First-principles data

Compound  Symmetry  System  Functional  Remark  net spin moment [Bohr magnetons per atom]
V5Fe  P4/mmm  on the lattice of Ta5Fe  PBEsol  doubtful  0.0